Task: estimate the r2SCAN result for orthorhombic HfZr₃Si₂ (Fmm2, orthorhombic).
Answer: states at the Fermi level per eV per atom of its element (Hf 5d) 0.55, states at the Fermi level per eV per atom of its element (Zr 4d) 0.54 and states at the Fermi level per eV per atom of its element (Si 3p) 0.092

Task: estimate the r2SCAN result for orthorhombic RuCuZn₆ (Cmmm, orthorhombic).
Answer: states at the Fermi level per eV per atom of its element (Ru 4d) 1.20, states at the Fermi level per eV per atom of its element (Cu 3d) 0.073 and states at the Fermi level per eV per atom of its element (Zn 3d) 0.011

Task: estimate the r2SCAN result for hexagonal Y₃NiSn₅ (P-62m, hexagonal).
Answer: states at the Fermi level per eV per atom of its element (Y 4d) 0.86, states at the Fermi level per eV per atom of its element (Ni 3d) 0.53, states at the Fermi level per eV per atom of its element (Sn 5s) 0.096 and states at the Fermi level per eV per atom of its element (Sn 5p) 0.35

Q: What does r2SCAN give for trigonal Pr₂Fe₁₂P₇ (P3, trigonal)?
A: The states at the Fermi level per eV per atom of its element (Pr 5d) is 0.44, the states at the Fermi level per eV per atom of its element (Fe 3d) is 0.90 and the states at the Fermi level per eV per atom of its element (P 3p) is 0.15.

Task: estimate the r2SCAN result for orthorhombic Pd₆PtZn₅ (Immm, orthorhombic).
Answer: states at the Fermi level per eV per atom of its element (Pd 4d) 0.17, states at the Fermi level per eV per atom of its element (Pt 5d) 0.47 and states at the Fermi level per eV per atom of its element (Zn 3d) 0.008

Task: estimate the r2SCAN result for Ti6Fe5Cu (Immm).
Answer: states at the Fermi level per eV per atom of its element (Ti 3d) 0.59, states at the Fermi level per eV per atom of its element (Fe 3d) 0.70 and states at the Fermi level per eV per atom of its element (Cu 3d) 0.28

Q: What does r2SCAN give for tetragonal AuZr₂O₂ (I4/mmm, tetragonal)?
A: The states at the Fermi level per eV per atom of its element (Au 5d) is 0.060, the states at the Fermi level per eV per atom of its element (Zr 4d) is 0.85 and the states at the Fermi level per eV per atom of its element (O 2p) is 0.071.

Task: estimate the r2SCAN result for orthorhombic Ba₄Ag₃Sn (Pmm2, orthorhombic).
Answer: states at the Fermi level per eV per atom of its element (Ba 5d) 0.76, states at the Fermi level per eV per atom of its element (Ag 4d) 0.030, states at the Fermi level per eV per atom of its element (Sn 5s) 0.018 and states at the Fermi level per eV per atom of its element (Sn 5p) 0.76

Q: What does r2SCAN give for orthorhombic Ni₈Zn₂As (Immm, orthorhombic)?
A: The states at the Fermi level per eV per atom of its element (Ni 3d) is 0.89, the states at the Fermi level per eV per atom of its element (Zn 3d) is 0.015, the states at the Fermi level per eV per atom of its element (As 4s) is 0.027 and the states at the Fermi level per eV per atom of its element (As 4p) is 0.28.

Task: estimate the r2SCAN result for LaRuAsF (P4/nmm).
Answer: states at the Fermi level per eV per atom of its element (La 5d) 0.98, states at the Fermi level per eV per atom of its element (La 4f) 0.25, states at the Fermi level per eV per atom of its element (Ru 4d) 0.67, states at the Fermi level per eV per atom of its element (As 4s) 0.010, states at the Fermi level per eV per atom of its element (As 4p) 0.26 and states at the Fermi level per eV per atom of its element (F 2p) 0.045

Task: estimate the r2SCAN result for tetragonal Ba₂IrAuGe (P4/nmm, tetragonal).
Answer: states at the Fermi level per eV per atom of its element (Ba 5d) 0.81, states at the Fermi level per eV per atom of its element (Ir 5d) 0.30, states at the Fermi level per eV per atom of its element (Au 5d) 0.029, states at the Fermi level per eV per atom of its element (Ge 4s) 0.042 and states at the Fermi level per eV per atom of its element (Ge 4p) 0.26

Task: estimate the r2SCAN result for tetragonal Y₂RuF₂ (I4/mmm, tetragonal).
Answer: states at the Fermi level per eV per atom of its element (Y 4d) 0.30, states at the Fermi level per eV per atom of its element (Ru 4d) 0.15 and states at the Fermi level per eV per atom of its element (F 2p) 0.014

Task: estimate the r2SCAN result for orthorhombic La₂CoC₄ (Ibam, orthorhombic).
Answer: states at the Fermi level per eV per atom of its element (La 5d) 0.29, states at the Fermi level per eV per atom of its element (La 4f) 0.046, states at the Fermi level per eV per atom of its element (Co 3d) 0.58 and states at the Fermi level per eV per atom of its element (C 2p) 0.096

Q: What does r2SCAN give for Zr5Ge3Si (P63/mcm)?
A: The states at the Fermi level per eV per atom of its element (Zr 4d) is 0.64, the states at the Fermi level per eV per atom of its element (Ge 4s) is 0.010, the states at the Fermi level per eV per atom of its element (Ge 4p) is 0.11 and the states at the Fermi level per eV per atom of its element (Si 3p) is 0.23.

Task: estimate the r2SCAN result for cubic LaMgAuIn (F-43m, cubic).
Answer: states at the Fermi level per eV per atom of its element (La 5d) 0.50, states at the Fermi level per eV per atom of its element (La 4f) 0.099, states at the Fermi level per eV per atom of its element (Au 5d) 0.076, states at the Fermi level per eV per atom of its element (In 5s) 0.027 and states at the Fermi level per eV per atom of its element (In 5p) 0.51

Q: What does r2SCAN give for tetragonal Ca₂RhAu₃Ga₄ (P-4m2, tetragonal)?
A: The states at the Fermi level per eV per atom of its element (Ca 3d) is 0.32, the states at the Fermi level per eV per atom of its element (Rh 4d) is 0.35, the states at the Fermi level per eV per atom of its element (Au 5d) is 0.080, the states at the Fermi level per eV per atom of its element (Ga 4s) is 0.040 and the states at the Fermi level per eV per atom of its element (Ga 4p) is 0.41.

Q: What does r2SCAN give for monoclinic Y₈CoAu₂ (C2/m, monoclinic)?
A: The states at the Fermi level per eV per atom of its element (Y 4d) is 0.69, the states at the Fermi level per eV per atom of its element (Co 3d) is 0.27 and the states at the Fermi level per eV per atom of its element (Au 5d) is 0.061.

Q: What does r2SCAN give for orthorhombic Mg₂Ir₃In (Cmmm, orthorhombic)?
A: The states at the Fermi level per eV per atom of its element (Ir 5d) is 0.43, the states at the Fermi level per eV per atom of its element (In 5s) is 0.024 and the states at the Fermi level per eV per atom of its element (In 5p) is 0.20.

Task: estimate the r2SCAN result for La6MgNi2 (Immm).
Answer: states at the Fermi level per eV per atom of its element (La 5d) 0.82, states at the Fermi level per eV per atom of its element (La 4f) 0.089 and states at the Fermi level per eV per atom of its element (Ni 3d) 0.25

Q: What does r2SCAN give for tetragonal La₂MgNi₄Ge₃ (P-4m2, tetragonal)?
A: The states at the Fermi level per eV per atom of its element (La 5d) is 0.59, the states at the Fermi level per eV per atom of its element (La 4f) is 0.073, the states at the Fermi level per eV per atom of its element (Ni 3d) is 0.59, the states at the Fermi level per eV per atom of its element (Ge 4s) is 0.032 and the states at the Fermi level per eV per atom of its element (Ge 4p) is 0.43.

Q: What does r2SCAN give for Ba6Ga2O (P21/c)?
A: The states at the Fermi level per eV per atom of its element (Ba 5d) is 0.47, the states at the Fermi level per eV per atom of its element (Ga 4s) is 0.019, the states at the Fermi level per eV per atom of its element (Ga 4p) is 1.66 and the states at the Fermi level per eV per atom of its element (O 2p) is 0.029.

Task: estimate the r2SCAN result for orthorhombic La₅Co₂In (Immm, orthorhombic).
Answer: states at the Fermi level per eV per atom of its element (La 5d) 0.93, states at the Fermi level per eV per atom of its element (La 4f) 0.11, states at the Fermi level per eV per atom of its element (Co 3d) 0.42, states at the Fermi level per eV per atom of its element (In 5s) 0.027 and states at the Fermi level per eV per atom of its element (In 5p) 1.01

Q: What does r2SCAN give for CaRuCu (Imma)?
A: The states at the Fermi level per eV per atom of its element (Ca 3d) is 0.16, the states at the Fermi level per eV per atom of its element (Ru 4d) is 0.71 and the states at the Fermi level per eV per atom of its element (Cu 3d) is 0.12.

Q: What does r2SCAN give for tetragonal Ag₉ZnAl₂ (P4/mmm, tetragonal)?
A: The states at the Fermi level per eV per atom of its element (Ag 4d) is 0.046, the states at the Fermi level per eV per atom of its element (Zn 3d) is 0.004 and the states at the Fermi level per eV per atom of its element (Al 3p) is 0.60.

Q: What does r2SCAN give for NiPt2Zn (Cmmm)?
A: The states at the Fermi level per eV per atom of its element (Ni 3d) is 1.11, the states at the Fermi level per eV per atom of its element (Pt 5d) is 0.35 and the states at the Fermi level per eV per atom of its element (Zn 3d) is 0.008.

Task: estimate the r2SCAN result for orthorhombic Hf₂CuB₂ (Cmmm, orthorhombic).
Answer: states at the Fermi level per eV per atom of its element (Hf 5d) 0.58, states at the Fermi level per eV per atom of its element (Cu 3d) 0.17 and states at the Fermi level per eV per atom of its element (B 2p) 0.12

Task: estimate the r2SCAN result for tetragonal Co₅ZnAl₄ (P4/mmm, tetragonal).
Answer: states at the Fermi level per eV per atom of its element (Co 3d) 0.38, states at the Fermi level per eV per atom of its element (Zn 3d) 0.023 and states at the Fermi level per eV per atom of its element (Al 3p) 0.086

Task: estimate the r2SCAN result for PuPtHg (Cmcm).
Answer: states at the Fermi level per eV per atom of its element (Pu 6d) 0.48, states at the Fermi level per eV per atom of its element (Pu 5f) 0.96, states at the Fermi level per eV per atom of its element (Pt 5d) 0.088 and states at the Fermi level per eV per atom of its element (Hg 5d) 0.011

Task: estimate the r2SCAN result for orthorhombic CaGaGe (Imm2, orthorhombic).
Answer: states at the Fermi level per eV per atom of its element (Ca 3d) 0.29, states at the Fermi level per eV per atom of its element (Ga 4s) 0.058, states at the Fermi level per eV per atom of its element (Ga 4p) 0.18, states at the Fermi level per eV per atom of its element (Ge 4s) 0.039 and states at the Fermi level per eV per atom of its element (Ge 4p) 0.13

Task: estimate the r2SCAN result for hexagonal Hf₂CrAl₃ (P6₃/mmc, hexagonal).
Answer: states at the Fermi level per eV per atom of its element (Hf 5d) 0.62, states at the Fermi level per eV per atom of its element (Cr 3d) 0.75 and states at the Fermi level per eV per atom of its element (Al 3p) 0.14

Task: estimate the r2SCAN+rVV10 result for monoclinic Ag₃SnTe₂ (C2/m, monoclinic).
Answer: states at the Fermi level per eV per atom of its element (Ag 4d) 0.008, states at the Fermi level per eV per atom of its element (Sn 5s) 0.012, states at the Fermi level per eV per atom of its element (Sn 5p) 0.11, states at the Fermi level per eV per atom of its element (Te 5s) 0.016 and states at the Fermi level per eV per atom of its element (Te 5p) 0.058

Task: estimate the r2SCAN+rVV10 result for trigonal La₆Co₂Pd (P-31m, trigonal).
Answer: states at the Fermi level per eV per atom of its element (La 5d) 1.12, states at the Fermi level per eV per atom of its element (La 4f) 0.092, states at the Fermi level per eV per atom of its element (Co 3d) 0.25 and states at the Fermi level per eV per atom of its element (Pd 4d) 0.055